compound  space group  theory  volume-normalised absorption cross-section of a small spherical particle in water over 400–700 nm [μm²/μm³]  volume-normalised absorption cross-section of a small spherical particle in water over 700–1350 nm [μm²/μm³]
ZrPd14Ag  P4/mmm  r2SCAN meta-GGA  15  3.5
Hf6Ni16Si7  Fm-3m  r2SCAN meta-GGA  15  6.2
Rh8Zn5B4  Cmmm  r2SCAN meta-GGA  17  6.2
SrRhZn3  #129  r2SCAN meta-GGA  23  5.6
Lu5Tl3  P63/mcm  r2SCAN meta-GGA  20  5.4
CrMnCoGe  F-43m  r2SCAN meta-GGA  12  3.3
Sr2Pt4Sn3Bi  P-4m2  r2SCAN meta-GGA  29  5.0
MgCrNi6  #123  r2SCAN meta-GGA  12  2.7
Sc2AgSn  #225  r2SCAN meta-GGA  17  5.3